Calculated properties

Compound, Symmetry, Theory, Remark, Energy to give off O2 [eV per molecule]
RbNaRuO4, Pnna, DFT (r2SCAN), the crystal is unstable, 1.23